First-principles data

When La$_4$Nd$_4$O$_7$S$_4$ [Cm] is calculated with r2SCAN, the cell volume V (Z = 2) is 770.6 Å³.
When O$_6$PbTa$_2$ [P4/mmm] is calculated with MACE-MPA-0 (machine-learned potential), the cell volume V (Z = 1) is 128.7 Å³.
When ordered Na$_2$InSb$_{0.5}$As$_{0.5}$ [P4/mmm] is calculated with PBEsol, the cell volume V (8 atoms) is 192.6 Å³.
We ran r2SCAN on Ca$_3$PdZn$_8$ [R-3m] and found that its cell volume V (hexagonal axes) is 652.3 Å³ and its number of formula units Z is 3.
We ran PBE on InLi$_2$O$_4$Sc [P-3m1] and found that its cell volume V is 105.9 Å³ and its number of atoms in the cell is 8.
When gamma AlTi is calculated with PBEsol, the cell volume V is 31.55 Å³ and the number of atoms in the cell is 2.
We ran HSE06 on HgMn$_4$SeTe$_4$ [I-4] (remark: not the ground state) and found that its cell volume V is 638.2 Å³ and its number of formula units Z is 2.
We ran r2SCAN on AsFeRe [P-62m] (remark: doubtful) and found that its cell volume V is 118.2 Å³ and its number of atoms in the cell is 9.
When chalcopyrite AlCuSe$_2$ [I-42d] is calculated with PBE, the cell volume V (Z = 4) is 356.4 Å³.
We ran PET-MAD-S 1.6 (machine-learned potential) on Al$_3$LaPd [I4mm] and found that its cell volume V is 203.7 Å³, its number of atoms in the cell is 10 and its volume per atom is 20.37 Å³.
We ran SevenNet-0+D3(BJ) (machine-learned potential) on As$_2$Ca$_4$CsRb$_3$Sb$_2$ [I4mm] and found that its cell volume V is 896.1 Å³ and its number of formula units Z is 2.
When In$_8$La$_2$Zn [P4/mmm] is calculated with r2SCAN, the cell volume V is 287.8 Å³ and the number of atoms in the cell is 11.